Simulation summary

* Sr2OF2 [P-3m1]: r²SCAN conventional cell volume 82.75 Å³, number of formula units Z 1